DFT results

LAK gives InScO$_{3}$ (P3m1) a unit cell volume (5 atoms) of 60.67 Å³.

DFT-LDA gives tetragonal GeBiSbTe4 (I-4m2, no. 119) a unit cell volume (Z = 2) of 437.0 Å³.

GGA-PBE gives Ge$_{2}$SiC (P3m1) a unit cell volume (Z = 2) of 146.1 Å³.

r²SCAN predicts that LaOsSi$_{3}$ (I4mm) has a unit cell volume of 183.5 Å³, a number of formula units Z of 2 and a volume per atom of 18.35 Å³.

Stillinger-Weber (force field) predicts that Cd$_{5}$HgS$_{3}$Te$_{3}$ (Cm) has a unit cell volume of 698.3 Å³ and a number of formula units Z of 2.

RPBE gives uranium trisilicide (Pm$\bar{3}$m) a unit cell volume of 66.12 Å³, a number of atoms in the cell of 4 and a volume per atom of 16.53 Å³.

PET-MAD-S 1.6+D3(BJ) (machine-learned potential) gives CdZnS$_{2}$ (P$\bar{4}$m2) a unit cell volume (4 atoms) of 87.79 Å³.

r²SCAN gives SbAsO$_{4}$ (I4$_{1}$) a unit cell volume (Z = 4) of 310.6 Å³.

r²SCAN predicts that Gd$_{2}$Hf$_{4}$O$_{11}$ (C222) has a unit cell volume (Z = 2) of 422.3 Å³ and a volume per atom of 12.42 Å³.

PET-OMAD-S (machine-learned potential) predicts that NbIn$_{3}$N$_{4}$ (Pm$\bar{3}$m) has a unit cell volume (8 atoms) of 97.57 Å³.

r²SCAN gives YSc2Al3N6 (P2/m) a unit cell volume of 131.7 Å³ and a number of formula units Z of 1.

PET-OMat-S (machine-learned potential) gives CaBi (P6$_{3}$/mmc) a unit cell volume of 142.1 Å³ and a number of formula units Z of 2.

PET-MAD-S 1.6 (machine-learned potential) predicts that PbCuPF (P4/mmm) has a unit cell volume of 76.43 Å³, a number of atoms in the cell of 4 and a volume per atom of 19.11 Å³.

PET-OMat-S+D3(BJ) (machine-learned potential) predicts that wurtzite gallium nitride has a unit cell volume of 46.07 Å³ and a number of formula units Z of 2.

r²SCAN gives MnRu$_{2}$Te (Fm$\bar{3}$m) a unit cell volume of 243.0 Å³, a number of formula units Z of 4 and a volume per atom of 15.19 Å³.

r²SCAN predicts that Ba$_{2}$BiMgO$_{6}$ (Fm$\bar{3}$m) has a unit cell volume of 581.2 Å³, a number of formula units Z of 4 and a volume per atom of 14.53 Å³.

HSE gives Sr2PtP (Amm2) a unit cell volume of 212.3 Å³, a number of formula units Z of 2 and a volume per atom of 26.54 Å³.

r²SCAN+rVV10 gives Y$_{3}$IrO$_{6}$ (R$\bar{3}$) a unit cell volume (hexagonal axes, 60 atoms) of 793.8 Å³ and a volume per atom of 13.23 Å³.

r²SCAN+rVV10 predicts that NaF (I41md) has a unit cell volume (8 atoms) of 95.76 Å³.

HSE predicts that Y$_{3}$ScO$_{6}$ (R$\bar{3}$) has a unit cell volume (hexagonal axes, Z = 6) of 841.8 Å³ and a volume per atom of 14.03 Å³.

r²SCAN+rVV10 gives K$_{2}$TeI$_{2}$Br$_{4}$ (I4/m) a unit cell volume (Z = 2) of 639.2 Å³.

r²SCAN predicts that V$_{2}$Au$_{6}$AlC (P2/m) has a unit cell volume (Z = 2) of 305.8 Å³.

GGA-PBEsol predicts that Y$_{2}$TaNbO$_{8}$ (P2) has a unit cell volume (12 atoms) of 144.7 Å³ and a volume per atom of 12.06 Å³.

r²SCAN+rVV10 predicts that Ca$_{2}$BeAsP (C2/m) has a unit cell volume of 415.4 Å³ and a number of formula units Z of 4.